Computed values

Formula  Space group  measured  Method  Remark  Result
LiAgB₂F₈  P-3m1  -  r2SCAN meta-GGA  -  E_hull 4 meV atom⁻¹; cohesion energy 4.83 eV/atom; mass density 3.35 g/cm^3
CsCdInTe3  C2/c  density 5.195 g/cm³ (monoclinic)  r2SCAN+rVV10  -  E_hull 0.0 meV atom⁻¹; cohesion energy 2.83 eV/atom; mass density 5.12 g/cm^3; ΔHf (incl. SOC) -0.783 eV/atom
K3CuO2  P41212  -  r2SCAN meta-GGA  -  E_hull 0.0 meV atom⁻¹; cohesion energy 3.21 eV/atom; mass density 2.93 g/cm^3
NbCuLi₂S₄  Pmn2₁  -  r2SCAN meta-GGA  -  E_hull 35 meV atom⁻¹; cohesion energy 4.27 eV/atom; mass density 3.01 g/cm^3
WO₂Cl₂  Pmc2₁  WO2Cl2 (phase not stated): density 4.67 g/cm³; WO2Cl2 (phase not stated): formation enthalpy -187.2 kcal/mol  r2SCAN+rVV10  -  E_hull 17 meV atom⁻¹; cohesion energy 5.14 eV/atom; mass density 4.05 g/cm^3; ΔHf (incl. SOC) -1.786 eV/atom
MnAg₂KCl₈  P-1  -  r2SCAN+U+rVV10  -  E_hull 57 meV atom⁻¹; mass density 3.36 g/cm^3
RbSCl₃  P-1  -  r2SCAN+rVV10  -  E_hull 110 meV atom⁻¹; cohesion energy 2.61 eV/atom; mass density 2.55 g/cm^3
AgK₅P₂  P6₃/mmc  -  r2SCAN+rVV10  -  E_hull 3 meV atom⁻¹; cohesion energy 2.26 eV/atom; mass density 2.37 g/cm^3
Sn₂PaRb₃Te₆  C2/m  -  r2SCAN+rVV10  -  E_hull 0.0 meV atom⁻¹; cohesion energy 3.55 eV/atom; mass density 5.43 g/cm^3; ΔHf (incl. SOC) -0.941 eV/atom
CaSbS₂F  P4/nmm  -  r2SCAN+rVV10  -  E_hull 4 meV atom⁻¹; cohesion energy 4.35 eV/atom; mass density 4.03 g/cm^3; ΔHf (incl. SOC) -1.936 eV/atom
NaCdBF₆  C2  -  r2SCAN meta-GGA  -  E_hull 66 meV atom⁻¹; cohesion energy 4.40 eV/atom; mass density 3.72 g/cm^3
ThAgAsO  P4/nmm  -  r2SCAN meta-GGA  -  E_hull 0.0 meV atom⁻¹; cohesion energy 5.68 eV/atom; mass density 9.75 g/cm^3; ΔHf (incl. SOC) -2.046 eV/atom
Hg₃CaCl₈  Cm  -  r2SCAN+rVV10  -  E_hull 85 meV atom⁻¹; cohesion energy 2.50 eV/atom; mass density 3.98 g/cm^3; ΔHf (incl. SOC) -1.245 eV/atom
C₃₆H₂₆Cd₂Cl₄N₈  P-1  -  r2SCAN+rVV10  -  E_hull 214 meV atom⁻¹; cohesion energy 5.14 eV/atom; mass density 1.86 g/cm^3
C2H6N4O  P21/c  -  r2SCAN+rVV10  -  E_hull 65 meV atom⁻¹; cohesion energy 4.34 eV/atom; mass density 1.51 g/cm^3
Mg₃Rb₄H₁₀  Cmce  -  r2SCAN meta-GGA  -  E_hull 0.0 meV atom⁻¹; cohesion energy 2.19 eV/atom; mass density 2.49 g/cm^3
Pb₃B₂O₆  C2/m  -  r2SCAN+rVV10  -  E_hull 27 meV atom⁻¹; cohesion energy 5.46 eV/atom; mass density 7.55 g/cm^3; ΔHf (incl. SOC) -1.834 eV/atom
MnTl₃Na₃I₈  R-3m  -  r2SCAN+U+rVV10  -  E_hull 39 meV atom⁻¹; mass density 5.03 g/cm^3; ΔHf (incl. SOC) -0.972 eV/atom
PuMgCl₆  C2/m  -  r2SCAN+rVV10  -  E_hull 45 meV atom⁻¹; cohesion energy 3.81 eV/atom; mass density 3.81 g/cm^3; ΔHf (incl. SOC) -2.150 eV/atom
Tl3AlS3  P21/c  -  r2SCAN+rVV10  -  E_hull 22 meV atom⁻¹; cohesion energy 3.62 eV/atom; mass density 6.56 g/cm^3; ΔHf (incl. SOC) -0.695 eV/atom
VInKCl₆  P-31c  -  r2SCAN+U+rVV10  -  E_hull 0.0 meV atom⁻¹; mass density 2.81 g/cm^3
ZnAgSr₂F₈  P-1  -  r2SCAN meta-GGA  -  E_hull 61 meV atom⁻¹; cohesion energy 4.29 eV/atom; mass density 4.64 g/cm^3
RuCoF₆  R-3  -  r2SCAN+U  -  E_hull 0.0 meV atom⁻¹; mass density 4.56 g/cm^3
Rb3PuF6  P21/c  -  r2SCAN meta-GGA  -  E_hull 30 meV atom⁻¹; cohesion energy 4.48 eV/atom; mass density 4.67 g/cm^3; ΔHf (incl. SOC) -3.385 eV/atom
NpLaBr₆  P-6  -  r2SCAN+U  -  E_hull 1 meV atom⁻¹; mass density 5.67 g/cm^3
DyLa₂Cs₃Te₆  C2/m  -  r2SCAN+rVV10  4f levels left out  E_hull 5 meV atom⁻¹; mass density 5.36 g/cm^3; ΔHf (incl. SOC) -1.710 eV/atom
CoZn₂O₄  P4₁22  -  r2SCAN+U  -  E_hull 79 meV atom⁻¹; mass density 5.97 g/cm^3
In₂HgCs₂Br₆  P-1  -  r2SCAN+rVV10  -  E_hull 79 meV atom⁻¹; cohesion energy 2.73 eV/atom; mass density 4.80 g/cm^3; ΔHf (incl. SOC) -1.218 eV/atom
K2NaH2IO6·4H2O  P-1  -  r2SCAN+rVV10  -  E_hull 0.0 meV atom⁻¹; cohesion energy 3.53 eV/atom; mass density 2.76 g/cm^3; ΔHf (incl. SOC) -1.185 eV/atom
BaMnF6  R-3  BaMnF6 (BaGeF6 type, R-3m): density 4.58 g/cm³ (X-ray density)  r2SCAN+U  -  E_hull 50 meV atom⁻¹; mass density 4.33 g/cm^3
CdCuBr₄  P2₁/c  -  r2SCAN+U+rVV10  -  E_hull 28 meV atom⁻¹; mass density 5.18 g/cm^3
BiBS₃O₁₂  C2/c  -  r2SCAN meta-GGA  -  E_hull 0.0 meV atom⁻¹; cohesion energy 4.58 eV/atom; mass density 3.84 g/cm^3; ΔHf (incl. SOC) -1.516 eV/atom